## SrHgSb2O7 [Imma], gap: G0W0, wavelength: 589, thickness: 500
G₀W₀@r2SCAN results
calculated G₀W₀ quasiparticle gap to which the spectrum is aligned: 3.23 eV